Computed values

| crystal | symmetry | method | result |
|---|---|---|---|
| BeCu2SiC2 | P-6m2, #187 | rev-vdW-DF2 | unit cell volume (Z = 1) 63.58 Å³; volume per atom 10.60 Å³ |
| TaMoN2 | P6_3/mmc, #194 | BLYP | conventional cell volume (Z = 2) 87.52 Å³; volume per atom 10.94 Å³ |
| Li3Mg5PbSb3 | R3m, #160 | r2SCAN+rVV10 | unit-cell volume (hexagonal axes, Z = 3) 889.2 Å³; volume per atom 24.70 Å³ |
| FeCoNi4 | C2/m, #12 | EAM (force field) | volume of the unit cell 132.6 Å³; number of atoms in the cell 12 |
| LaAg5 | P6/mmm, #191 | PET-OMat-S (machine-learned potential) | volume of the conventional unit cell (6 atoms) 130.9 Å³ |
| Ti3MoPd2 | P-3m1, #164 | EAM (force field) | conventional cell volume (Z = 2) 202.5 Å³; volume per atom 16.87 Å³ |
| Mn3Ni3Ge2 | Amm2, #38 | DFT (PBE) | unit cell volume 191.4 Å³; number of atoms in the cell 16; volume per atom 11.96 Å³ |
| Cr3SnC | Pm-3m, #221 | r2SCAN meta-GGA | unit cell volume 67.95 Å³; number of formula units Z 1; volume per atom 13.59 Å³ |